DFT results

Q: What does r²SCAN give for Ir2Ru [P-3m1, No. 164]?
A: The unscreened plasma energy of the conduction electrons is 9.62 eV, the lowest unscreened intraband plasma energy over electric-field directions is 8.51 eV, the plasmonic figure of merit −ε′/ε″ at 633 nm is 0.64, the solar-weighted absorptance of an optically thick sample is 20 %, the T_lum (film thickness 10 nm) is 8 % and the spectral extent of optical hyperbolicity is 0.00 eV.

Q: What does r²SCAN give for BLuNi4 [P6/mmm, No. 191]?
A: The unscreened plasma energy of the conduction electrons is 3.80 eV, the lowest unscreened intraband plasma energy over electric-field directions is 3.02 eV, the lowest plasmon excitation energy is 15.15 eV, the plasmonic figure of merit −ε′/ε″ at 633 nm is 0.22, the solar-weighted absorptance of an optically thick sample is 36 % and the T_lum (film thickness 10 nm) is 20 %.

Task: estimate the r²SCAN result for Al3Mn4V [P4/mmm, No. 123].
Answer: unscreened plasma energy of the conduction electrons 4.37 eV, lowest unscreened intraband plasma energy over electric-field directions 2.91 eV, lowest plasmon excitation energy 16.94 eV, solar-weighted absorptance of an optically thick sample 45 %, T_lum (film thickness 10 nm) 25 % and spectral extent of optical hyperbolicity 0.00 eV

Task: estimate the r²SCAN result for C2GeNb3 [P63/mmc, No. 194].
Answer: unscreened plasma energy of the conduction electrons 4.50 eV, lowest unscreened intraband plasma energy over electric-field directions 4.04 eV, lowest plasmon excitation energy 22.00 eV, plasmonic figure of merit −ε′/ε″ at 633 nm 0.13, solar-weighted absorptance of an optically thick sample 36 % and T_lum (film thickness 10 nm) 21 %

Q: What does r²SCAN give for Ca2Pt3InSi4 [P-4m2]?
A: The unscreened plasma energy of the conduction electrons is 5.22 eV, the lowest unscreened intraband plasma energy over electric-field directions is 4.16 eV, the lowest plasmon excitation energy is 16.45 eV, the plasmonic figure of merit −ε′/ε″ at 633 nm is 0.46, the solar-weighted absorptance of an optically thick sample is 41 % and the T_lum (film thickness 10 nm) is 42 %.

Task: estimate the r²SCAN result for HfRhPtIn [F-43m].
Answer: unscreened plasma energy of the conduction electrons 5.18 eV, lowest plasmon excitation energy 13.96 eV, solar-weighted absorptance of an optically thick sample 45 %, T_lum (film thickness 10 nm) 42 % and mean imaginary part of the interband dielectric function from 800 to 2500 nm 27

Task: estimate the r²SCAN result for CoFe4V5 [P4/mmm, No. 123].
Answer: unscreened plasma energy of the conduction electrons 3.89 eV, lowest unscreened intraband plasma energy over electric-field directions 2.85 eV, lowest plasmon excitation energy 16.04 eV, solar-weighted absorptance of an optically thick sample 41 %, T_lum (film thickness 10 nm) 20 % and spectral extent of optical hyperbolicity 0.00 eV

Task: estimate the r²SCAN result for Bi3Pd4Sr2 [Cmce, No. 64].
Answer: unscreened plasma energy of the conduction electrons 3.05 eV, lowest unscreened intraband plasma energy over electric-field directions 2.92 eV, lowest plasmon excitation energy 11.39 eV, plasmonic figure of merit −ε′/ε″ at 633 nm 0.23, solar-weighted absorptance of an optically thick sample 44 % and T_lum (film thickness 10 nm) 37 %

Task: estimate the r²SCAN result for Ga2Si2Sr [I4/mmm, No. 139].
Answer: unscreened plasma energy of the conduction electrons 6.38 eV, lowest unscreened intraband plasma energy over electric-field directions 2.60 eV, lowest plasmon excitation energy 13.80 eV, solar-weighted absorptance of an optically thick sample 39 %, T_lum (film thickness 10 nm) 23 % and spectral extent of optical hyperbolicity 0.37 eV

Task: estimate the r²SCAN result for Y3NiRh2In3 [P-62m].
Answer: unscreened plasma energy of the conduction electrons 3.67 eV, lowest unscreened intraband plasma energy over electric-field directions 2.80 eV, lowest plasmon excitation energy 13.17 eV, solar-weighted absorptance of an optically thick sample 40 %, T_lum (film thickness 10 nm) 24 % and spectral extent of optical hyperbolicity 0.00 eV

Task: estimate the r²SCAN result for AgMg2 [P-62m, No. 189].
Answer: unscreened plasma energy of the conduction electrons 6.46 eV, lowest unscreened intraband plasma energy over electric-field directions 5.63 eV, lowest plasmon excitation energy 9.73 eV, plasmonic figure of merit −ε′/ε″ at 633 nm 0.81, solar-weighted absorptance of an optically thick sample 18 % and T_lum (film thickness 10 nm) 18 %

Task: estimate the r²SCAN result for LaAg2Al5 [Immm].
Answer: unscreened plasma energy of the conduction electrons 4.38 eV, lowest unscreened intraband plasma energy over electric-field directions 3.61 eV, lowest plasmon excitation energy 13.17 eV, solar-weighted absorptance of an optically thick sample 37 %, T_lum (film thickness 10 nm) 13 % and spectral extent of optical hyperbolicity 0.00 eV

Task: estimate the r²SCAN result for Ba3Ga4Pd2 [P-6m2, No. 187].
Answer: unscreened plasma energy of the conduction electrons 3.26 eV, lowest unscreened intraband plasma energy over electric-field directions 1.21 eV, lowest plasmon excitation energy 9.85 eV, plasmonic figure of merit −ε′/ε″ at 633 nm 0.47, solar-weighted absorptance of an optically thick sample 48 % and T_lum (film thickness 10 nm) 40 %

Q: What does r²SCAN give for La3NiIr [C2/m]?
A: The unscreened plasma energy of the conduction electrons is 2.59 eV, the lowest unscreened intraband plasma energy over electric-field directions is 2.34 eV, the lowest plasmon excitation energy is 10.30 eV, the solar-weighted absorptance of an optically thick sample is 45 %, the T_lum (film thickness 10 nm) is 28 % and the spectral extent of optical hyperbolicity is 0.00 eV.

Task: estimate the r²SCAN result for Y3MgCuAu2In2 [Amm2].
Answer: unscreened plasma energy of the conduction electrons 3.73 eV, lowest unscreened intraband plasma energy over electric-field directions 2.45 eV, lowest plasmon excitation energy 12.81 eV, plasmonic figure of merit −ε′/ε″ at 633 nm 0.28, solar-weighted absorptance of an optically thick sample 40 % and T_lum (film thickness 10 nm) 28 %

Task: estimate the r²SCAN result for Zr4Os2C [Fd-3m].
Answer: unscreened plasma energy of the conduction electrons 1.95 eV, lowest plasmon excitation energy 20.45 eV, plasmonic figure of merit −ε′/ε″ at 633 nm 0.07, solar-weighted absorptance of an optically thick sample 40 %, T_lum (film thickness 10 nm) 19 % and mean imaginary part of the interband dielectric function from 800 to 2500 nm 49

Q: What does r2SCAN+rVV10 give for Bi4GeLa5 [I4/m, No. 87]?
A: The unscreened plasma energy of the conduction electrons is 2.56 eV, the lowest unscreened intraband plasma energy over electric-field directions is 2.46 eV, the lowest plasmon excitation energy is 9.67 eV, the solar-weighted absorptance of an optically thick sample is 62 %, the T_lum (film thickness 10 nm) is 45 % and the spectral extent of optical hyperbolicity is 0.00 eV.

Q: What does r²SCAN give for Pt2SrZn5 [Immm, No. 71]?
A: The unscreened plasma energy of the conduction electrons is 5.34 eV, the lowest unscreened intraband plasma energy over electric-field directions is 5.13 eV, the lowest plasmon excitation energy is 11.15 eV, the plasmonic figure of merit −ε′/ε″ at 633 nm is 0.80, the solar-weighted absorptance of an optically thick sample is 28 % and the T_lum (film thickness 10 nm) is 27 %.

Q: What does r2SCAN+rVV10 give for AuNb2Te4 [C2/m, No. 12]?
A: The unscreened plasma energy of the conduction electrons is 2.84 eV, the lowest unscreened intraband plasma energy over electric-field directions is 2.41 eV, the lowest plasmon excitation energy is 17.92 eV, the solar-weighted absorptance of an optically thick sample is 54 %, the T_lum (film thickness 10 nm) is 28 % and the spectral extent of optical hyperbolicity is 0.00 eV.

Task: estimate the r²SCAN result for Sr3Ca4Au4 [Immm].
Answer: unscreened plasma energy of the conduction electrons 3.23 eV, lowest unscreened intraband plasma energy over electric-field directions 3.09 eV, lowest plasmon excitation energy 3.64 eV, width of the transparency window above the plasmon 0.00 eV, plasmonic figure of merit −ε′/ε″ at 633 nm 1.1 and solar-weighted absorptance of an optically thick sample 35 %

Task: estimate the r²SCAN result for Al4CoNiY2 [Amm2, No. 38].
Answer: unscreened plasma energy of the conduction electrons 3.67 eV, lowest unscreened intraband plasma energy over electric-field directions 2.93 eV, lowest plasmon excitation energy 14.86 eV, solar-weighted absorptance of an optically thick sample 45 %, T_lum (film thickness 10 nm) 25 % and spectral extent of optical hyperbolicity 0.00 eV

Q: What does r²SCAN give for BBa2PPd6 [R-3m, No. 166]?
A: The unscreened plasma energy of the conduction electrons is 2.31 eV, the lowest unscreened intraband plasma energy over electric-field directions is 1.98 eV, the lowest plasmon excitation energy is 11.02 eV, the plasmonic figure of merit −ε′/ε″ at 633 nm is 0.01, the solar-weighted absorptance of an optically thick sample is 50 % and the T_lum (film thickness 10 nm) is 35 %.

Task: estimate the r²SCAN result for S2Y4Zn [Cmcm, No. 63].
Answer: unscreened plasma energy of the conduction electrons 2.48 eV, lowest unscreened intraband plasma energy over electric-field directions 1.88 eV, lowest plasmon excitation energy 13.89 eV, solar-weighted absorptance of an optically thick sample 52 %, T_lum (film thickness 10 nm) 41 % and spectral extent of optical hyperbolicity 0.00 eV

Q: What does r²SCAN give for HfTaSi2As2 [P4mm]?
A: The unscreened plasma energy of the conduction electrons is 3.81 eV, the lowest unscreened intraband plasma energy over electric-field directions is 2.05 eV, the lowest plasmon excitation energy is 20.11 eV, the solar-weighted absorptance of an optically thick sample is 51 %, the T_lum (film thickness 10 nm) is 25 % and the spectral extent of optical hyperbolicity is 0.00 eV.

Q: What does r²SCAN give for Ge4IrPt3Sr2 [P-4m2, No. 115]?
A: The unscreened plasma energy of the conduction electrons is 4.21 eV, the lowest unscreened intraband plasma energy over electric-field directions is 1.70 eV, the lowest plasmon excitation energy is 14.55 eV, the plasmonic figure of merit −ε′/ε″ at 633 nm is 0.45, the solar-weighted absorptance of an optically thick sample is 39 % and the T_lum (film thickness 10 nm) is 32 %.

Task: estimate the r²SCAN result for Au4In2Sn [R-3m].
Answer: unscreened plasma energy of the conduction electrons 6.52 eV, lowest unscreened intraband plasma energy over electric-field directions 6.46 eV, lowest plasmon excitation energy 10.16 eV, plasmonic figure of merit −ε′/ε″ at 633 nm 1.9, solar-weighted absorptance of an optically thick sample 17 % and T_lum (film thickness 10 nm) 21 %

Q: What does r²SCAN give for C4HfNb2Ta [P2/m, No. 10]?
A: The unscreened plasma energy of the conduction electrons is 5.97 eV, the lowest unscreened intraband plasma energy over electric-field directions is 5.69 eV, the lowest plasmon excitation energy is 22.68 eV, the plasmonic figure of merit −ε′/ε″ at 633 nm is 0.30, the solar-weighted absorptance of an optically thick sample is 41 % and the T_lum (film thickness 10 nm) is 48 %.

Task: estimate the r²SCAN result for CaAg6Ga6 [Immm].
Answer: unscreened plasma energy of the conduction electrons 5.38 eV, lowest unscreened intraband plasma energy over electric-field directions 5.03 eV, lowest plasmon excitation energy 11.78 eV, plasmonic figure of merit −ε′/ε″ at 633 nm 0.89, solar-weighted absorptance of an optically thick sample 24 % and T_lum (film thickness 10 nm) 20 %

Q: What does r²SCAN give for GaPd2SbSr [P4/nmm, No. 129]?
A: The unscreened plasma energy of the conduction electrons is 4.54 eV, the lowest unscreened intraband plasma energy over electric-field directions is 4.26 eV, the lowest plasmon excitation energy is 12.89 eV, the plasmonic figure of merit −ε′/ε″ at 633 nm is 0.81, the solar-weighted absorptance of an optically thick sample is 38 % and the T_lum (film thickness 10 nm) is 45 %.

Task: estimate the r²SCAN result for GeSiSr2 [Amm2, No. 38].
Answer: unscreened plasma energy of the conduction electrons 2.34 eV, lowest unscreened intraband plasma energy over electric-field directions 1.44 eV, lowest plasmon excitation energy 11.94 eV, solar-weighted absorptance of an optically thick sample 63 %, T_lum (film thickness 10 nm) 32 % and spectral extent of optical hyperbolicity 0.00 eV

Task: estimate the r²SCAN result for SSb3Zr5 [P63/mcm, No. 193].
Answer: unscreened plasma energy of the conduction electrons 2.85 eV, lowest unscreened intraband plasma energy over electric-field directions 2.43 eV, lowest plasmon excitation energy 18.19 eV, plasmonic figure of merit −ε′/ε″ at 633 nm 0.27, solar-weighted absorptance of an optically thick sample 43 % and T_lum (film thickness 10 nm) 29 %

Q: What does r²SCAN give for ScZr4Ti [C2/c]?
A: The unscreened plasma energy of the conduction electrons is 2.29 eV, the lowest unscreened intraband plasma energy over electric-field directions is 1.55 eV, the lowest plasmon excitation energy is 15.48 eV, the plasmonic figure of merit −ε′/ε″ at 633 nm is 0.09, the solar-weighted absorptance of an optically thick sample is 38 % and the T_lum (film thickness 10 nm) is 18 %.